DFT results

* Zn2MnS3 [Imm2]: hybrid DFT (HSE06) computed direct band gap 3.43 eV
* ZrS3 (zirconium trisulfide) [Cmcm, no. 63]: r²SCAN+rVV10 computed direct band gap 1.26 eV; vs observed: ZrS3 (ZrSe3 type, P21/m): smallest direct gap 2.57 eV (single crystal, E perpendicular to b, optical absorption)
* MgAl2VO6 [P1, no. 1]: r²SCAN+U computed direct band gap 1.49 eV
* Ba3CrO6 [Cmc2_1, no. 36]: hybrid DFT (HSE06) computed direct band gap 1.87 eV, computed band gap with SOC 1.86 eV
* BaV6O11 [P6_3/mmc, no. 194]: r²SCAN0 computed direct band gap 2.93 eV
* CaCu2V2O8 [P2_1/c, no. 14]: r²SCAN+U computed direct band gap 1.33 eV
* Nd(ClO4)3 (neodymium perchlorate) [P6_3/m, no. 176]: DFT (r2SCAN) (remark: 4f levels left out) computed direct band gap 5.83 eV
* LiTl2GaF6 [Fm-3m, no. 225]: hybrid DFT (HSE06) computed direct band gap 5.36 eV, computed band gap with SOC 5.16 eV
* K2MnGeCl6 [P-1, no. 2]: hybrid DFT (HSE06) computed direct band gap 3.85 eV
* RaPdO2 [Cmcm, no. 63]: hybrid DFT (HSE06) computed direct band gap 2.50 eV, computed band gap with SOC 2.36 eV, computed SOC-corrected minimum direct gap 2.50 eV
* Cs2BeAlTiO4(AsO4) [Pc, no. 7]: hybrid DFT (HSE06) computed direct band gap 5.85 eV, computed band gap with SOC 5.84 eV, D_calc 3.87 g/cc, formation energy with respect to competing phases 25 meV atom⁻¹
* Sc4Zr3O12 (scandium zirconate) [P-1, no. 2]: hybrid DFT (HSE06) computed direct band gap 5.87 eV
* Rb3BaMg2Cl9 [P-3m1]: hybrid DFT (HSE06) computed direct band gap 6.01 eV, computed band gap with SOC 5.93 eV
* NaBrO3 [P213]: hybrid DFT (HSE06) computed direct band gap 6.35 eV, computed band gap with SOC 6.29 eV; vs observed: optical gap 4.85 eV (single crystal, fundamental absorption, indirect transitions, optical absorption)
* K2NbCl4F2 [C2/m, no. 12]: r²SCAN+rVV10 computed direct band gap 1.29 eV
* InGaAl2S6 [C2/c, no. 15]: hybrid DFT (HSE06) computed direct band gap 2.61 eV, computed band gap with SOC 2.44 eV
* FeN (iron mononitride) [Pmmn, no. 59]: hybrid DFT (HSE06) computed direct band gap 2.04 eV
* C11H14Cl2N2Sn [P-1]: hybrid DFT (HSE06) computed direct band gap 3.71 eV, computed band gap with SOC 3.57 eV, computed SOC-corrected minimum direct gap 3.71 eV
* In2BP3O12 [P6_3/m, no. 176]: r²SCANh computed direct band gap 5.89 eV
* C11H9F2N3O [P-1]: hybrid DFT (HSE06) computed direct band gap 4.50 eV, computed band gap with SOC 4.47 eV
* SrSnBr4 [C2/m, no. 12]: hybrid DFT (HSE06) computed direct band gap 3.36 eV, computed band gap with SOC 3.11 eV, computed SOC-corrected minimum direct gap 3.29 eV
* PdSCl2 [P-1]: hybrid DFT (HSE06) computed direct band gap 2.62 eV, computed band gap with SOC 2.54 eV
* Cs2AsS5 [P-1, no. 2]: hybrid DFT (HSE06) computed direct band gap 3.02 eV, computed band gap with SOC 2.85 eV
* C14H28CdN2O12S2 [P-1, no. 2]: hybrid DFT (HSE06) computed direct band gap 5.21 eV, computed band gap with SOC 5.20 eV